formula, space group, case, theory, remark, result, experiment
Ta₂N (0001) (P3̄1m) grown on LuIr₂ (111) (Fd3̄m), -, -, r2SCAN+rVV10, -, separation work 6.09 J/m²; minimum atom–atom distance between film and substrate 2.61 Å; contact potential difference Φ(Ta₂N) − Φ(LuIr₂) -0.56 eV, -
TiNi₄Rh, P6/mmm, -, r2SCAN, -, EFG V_zz (Ti) -1.20 ×10²¹ V/m²; (V_xx − V_yy)/V_zz at the Ti site 0.00; absolute value of the nuclear quadrupole coupling constant of titanium 7.16 MHz; highest Ti NQR frequency 1.53 MHz; EFG V_zz (Ni) -1.02 ×10²¹ V/m²; (V_xx − V_yy)/V_zz at the Ni site 0.00, -
BiTe₂Br₄, P1̄, -, r2SCAN+rVV10, -, E above hull 18 meV per atom; cohesive energy 2.45 eV/atom; density 5.29 g/cm³; formation enthalpy with spin-orbit coupling -0.477 eV/atom, -
La11Co5In, C2/m, -, r2SCAN, -, saturation magnetisation μ_0M_s 0.005 T; spin polarisation P(E_F) 0.0 %, -
Fr₃CaMn₂F₉, P3̄m1, -, r2SCAN+U, -, site-averaged Mn spin moment (incl. induced contributions) 5 μB, -
As₉Ge₁₇Sb₁₃Se₆₁ glass, -, -, r2SCAN+rVV10, a learned potential made the glass, density 4.551 g/cm³; elastic modulus (E) 16.467 GPa; average coordination number Z 2.573; average bond length d_avg 2.468 Å; per-atom formation energy -0.166 eV/atom, -
CoCuIn, I4mm, -, BEEF-vdW, -, elastic Debye temperature θ_D 294.8 K, -
MgZr₂F₁₀, C2/c, -, r2SCAN + spin-orbit coupling, -, valence-band spin splitting 0.00 meV; linear-in-k valence-band spin-splitting parameter 0.00 eV Å; magnitude of the conduction-band spin splitting 0.00 meV; SOC-induced spin-splitting parameter α (conduction band) 0.00 eV Å, -
orthorhombic GeS, Pnma, "Nb substituting for Ge, 1 in 16", sX-LDA, -, calculated maximum gap around the Fermi energy 0.810 eV; calculated occupied-unoccupied gap 0.810 eV; total magnetization of the cell 3 μB; maximum atom-resolved spin moment 2.020 μB, undoped GeS (Pnma): band gap = 1.8 eV (300 K)
CoP4O12, P-1, -, r2SCAN+U, -, saturation magnetisation μ_0M_s 0.056 T, -
TiVAl₄, P4/nmm, -, r2SCAN, -, density 3.82 g/cm³; cohesive energy 4.29 eV/atom; DOS(E_F) 0.50 per eV per atom, -
C9H14N4O, P-1, -, r2SCAN+rVV10, -, E_form -0.12 eV/atom, -